[r²SCAN] Ca2LaIn9 (P4/mmm): Re εr at 633 nm wavelength = -24, imaginary dielectric function ε2(633 nm) = 18
[r²SCAN+rVV10] Ca2Y3Te4Cl2 (No. 164): V/N = 29 A^3/atom
[r²SCAN] Sr2RuPdN (No. 123): partial DOS of Sr 4d states at EF per eV and Sr atom = 0.40, partial DOS of Ru 4d states at EF per eV and Ru atom = 1.07, partial DOS of Pd 4d states at EF per eV and Pd atom = 0.28, partial DOS of N 2p states at EF per eV and N atom = 0.21
[r²SCAN+U] Cu2(AsO4)Cl (No. 11): TN = 24 K, mean-field ordering temperature = 51 K, Curie-Weiss temperature θCW = -24 K
[r²SCAN+U] Ag2CuP4O12 (C2/c): closest P–O contact distance = 1.48 angstrom, closest Cu–O contact distance = 1.94 angstrom, closest Ag–O contact distance = 2.30 angstrom
[r²SCAN+rVV10] Ag2HgGeTe2S2 (Fmm2): CIELAB lightness L* = 62, a* value = 2, CIELAB b* (+ yellow, − blue) = 3, CIE 1976 a,b chroma = 4
[HSE06 with spin–orbit coupling] junction between InxGa1−xAs (x = 0.4375) and In0.4375Al0.5625As0.375P0.625 on GaAs(001): Ec(In0.4375Al0.5625As0.375P0.625) - Ec(In0.4375Ga0.5625As) = 0.554 eV, Ev(In0.4375Ga0.5625As) - Ev(In0.4375Al0.5625As0.375P0.625) = 0.680 eV, calculated band gap of In0.4375Ga0.5625As = 0.784 eV, calculated band gap of In0.4375Al0.5625As0.375P0.625 = 2.02 eV
[r²SCAN] Y2FeRu5B2 (No. 127): electronic DOS at the Fermi energy = 0.72 per eV per atom
[r²SCAN] Sc5MgPd4 (No. 123): Im ε_inter at ħω = 3 eV = 5.4, Im ε_inter at ħω = 5 eV = 13
[r²SCAN] La2ON (P-3m1): magnitude of e²qQ/h at the O site = 0.397 MHz, O NQR frequency ν_NQR (highest line) = 0.119 MHz, electric field gradient Vzz at N = 0.20 ×10²¹ V/m², asymmetry parameter of the electric field gradient at N = 0.00, magnitude of e²qQ/h at the N site = 0.098 MHz, N NQR frequency ν_NQR (highest line) = 0.074 MHz
[r²SCAN] UNiGa (P-62m): rigidity modulus = 50 GPa
[optB86b-vdW] Pb3As2 (R-3m): density = 8.82 g/cm³, decomposition energy (negative if stable) = -15 meV atom⁻¹, DOS at EF = 0.20 per eV per atom
[r²SCAN] SrAuIn (No. 62): enthalpy of formation = -0.7 eV/atom
[r²SCAN+rVV10] GeF2 (P212121), (101) surface: surface ionisation energy = 6.9 eV
[r²SCAN] NaTl2PuF6 (C2/m): formation energy relative to the convex hull = 58 meV atom⁻¹, cohesive energy = 4.34 eV/atom, density = 7.30 g/cm³, formation energy E_f calculated with spin–orbit coupling (SOC) = -2.911 eV/atom
[r²SCAN] HfZr2N4 (No. 63): ⟨V_Bader⟩(Hf) = 11.0 Å³, ⟨V_Bader⟩(Zr) = 10.4 Å³, ⟨V_Bader⟩(N) = 13.3 Å³
[r²SCAN+rVV10] Al3RhO6 (R-3): magnetic moment per atom = 0.0 μB per atom
[r²SCAN] MgAs2 (No. 98), at 2 GPa: lowest zone-center optical phonon frequency (negative if imaginary) = 83.17 cm⁻¹, average κL at 300 K = 6.510 W m⁻¹ K⁻¹, in-plane (⊥ c) lattice thermal conductivity at 300 K = 5.516 W m⁻¹ K⁻¹, c-axis κ_lat at 300 K = 8.496 W m⁻¹ K⁻¹, direction-averaged lattice contribution to the thermal conductivity at 300 K with every element isotopically pure = 6.559 W m⁻¹ K⁻¹
[r²SCAN] Y5Zn2Bi (I4/mcm): total DOS at the Fermi energy calculated with SOC = 0.63 per eV per atom
[r²SCAN] BiCuHfS4 (Imma): me* = 0.42 m₀
[r²SCAN+rVV10] C12H12AgN3O3S (P-1): ⟨V_Bader⟩(Ag) = 21.6 Å³, ⟨V_Bader⟩(C) = 9.9 Å³, ⟨V_Bader⟩(O) = 15.9 Å³, ⟨V_Bader⟩(N) = 11.2 Å³, ⟨V_Bader⟩(H) = 6.0 Å³, ⟨V_Bader⟩(S) = 23.1 Å³
[HSE] CsPbBr3 (R-3c), +3% biaxial strain in the (0001) plane, other dimensions held: average distance from each atom to its closest neighbor = 3.221 angstrom, minimum first-shell coordination distance d_min of Pb = 3.064 angstrom, longest center-to-vertex distance in the Pb coordination polyhedron = 3.064 angstrom
[r²SCAN+rVV10] La5BiSb4 (No. 166): Re εr at 633 nm wavelength = 9.5, imaginary dielectric function ε2(633 nm) = 9.2
[HSE] SrSn3Te4 (No. 166): calculated smallest direct band-gap energy Eg,dir = 0.77 eV, calculated band gap in the presence of spin-orbit coupling = 0.58 eV